DFT results

compound	symmetry	method	energy of mixing from MgF2 and ZnF2 in the P42/mnm structure [meV/atom]
ordered Mg0.5Zn0.5F2	I41md, #109	PBE	1.495